First-principles data

According to SevenNet-l3i5 (machine-learned potential), La4Ba3Se9 (No. 146) has a bulk modulus of 39 GPa. According to r2SCAN, LaSe2 (P21/c) has a bulk modulus of 65 GPa.